Calculated properties

With r2SCAN, we obtain for Ca2Pd4GeAs3 [P-4m2] a density of 7.04 g/cm³. Calculations on Rb3Ag3Bi2 [R-3m] with r2SCAN yield a density of 5.89 g/cm³, an energy above competing phases of -3 meV/atom and a cohesive energy of 2.25 eV/atom. With r2SCAN, we obtain for TiMnFeCo [F-43m] a density of 7.22 g/cm³, an energy above competing phases of 111 meV/atom, a cohesive energy of 4.49 eV/atom and a states at Fermi level of 0.79 per eV per atom. Calculations on MgNi3Rh3P4 [P-6m2] with r2SCAN yield a density of 7.49 g/cm³, an energy above competing phases of 34 meV/atom, a cohesive energy of 4.83 eV/atom and a states at Fermi level of 0.39 per eV per atom.